DD-RSH-CAM predicts that the v_{S} defect in orthorhombic MgZn2S3 (space group Imm2) (site 4d at 0 0.17 0.26) has a transition level above valence band (+2/0) of 2.44 eV, a transition level below conduction band (+2/0) of 2.08 eV, a transition level above valence band (0/-1) of 3.90 eV, a transition level below conduction band (0/-1) of 0.62 eV, a transition level above valence band (-1/-2) of 4.26 eV and a transition level below conduction band (-1/-2) of 0.26 eV.
HSE06 predicts that the Zr_{W} defect in 2H-tungsten disulfide (space group P6_3/mmc) has a transition level above valence band (0/-1) of 0.28 eV, a transition level below conduction band (0/-1) of 1.31 eV, a transition level above valence band (-1/-2) of 0.86 eV and a transition level below conduction band (-1/-2) of 0.73 eV.